Calculated properties

GAM gives Nb2Pt2S4TeSe3 (P1) (remark: doubtful: it includes the strain energy of another functional's geometry) an energy of mixing ΔE_mix (reference states: NbPtS2Se2 and NbPtS2Te2, both in space group Cm) of -4.070 meV per atom.